DFT results

At the r2SCAN+SOC level, scheelite-type NdAsO4 (remark: other calculations of this phase find no net moment) shows a net magnetic moment per formula unit of 2.99 μB.
According to HSEsol, Sr3SbCl3 in Pm-3m has a net magnetic moment per formula unit of 0.00 μB.
According to r2SCAN+rVV10, Cd31TcTe24Se8 in Cmm2 has a net magnetic moment per formula unit of 0.00 μB.
At the r2SCAN meta-GGA level, Mo6IrGe in Pm-3 shows a net magnetic moment per formula unit of 0.00 μB.
According to DFT (PBE), Zr2Ti2Fe5Ni3 in P63/mmc (remark: another spin order may be lower) has a net magnetic moment per formula unit of 5.90 μB.
At the r2SCAN meta-GGA level, Ba4HfSn2RuO12 in R-3m (remark: another spin order may be lower) shows a net magnetic moment per formula unit of 2.0 μB.
At the r2SCAN+SOC level, MnAl6Pb2 in P-62m (remark: another spin order may be lower) shows a net magnetic moment per formula unit of 1.08 μB.
According to r2SCAN+rVV10, AgZn3ScSe5 in Pm (remark: the magnetic order is undecided) has a net magnetic moment per formula unit of 0.06 μB.
At the r2SCAN+U level, BiCrTeO6 in P-31c shows a net magnetic moment per formula unit of 0.00 μB.
According to r2SCAN meta-GGA, WRe in Cmme has a net magnetic moment per formula unit of 0.00 μB.
According to r2SCAN meta-GGA, Ca2Co2O5 in Cc has a net magnetic moment per formula unit of 0.00 μB.
At the r2SCAN+D4 level, As2Se3 in C2/m shows a net magnetic moment per formula unit of 0.00 μB.
At the r2SCAN meta-GGA level, Fr5Pb2F9 in R32 shows a net magnetic moment per formula unit of 0.00 μB.
According to r2SCAN meta-GGA, Sr5LaO6 in C2/m has a net magnetic moment per formula unit of 0.00 μB.
According to WC, Ca2CoCuO4 in Cmmm (remark: another spin order may be lower) has a net magnetic moment per formula unit of 2.31 μB.
At the DFT (PBEsol) level, CoNi14In7 in Amm2 (remark: the magnetic order is undecided) shows a net magnetic moment per formula unit of 0.00 μB.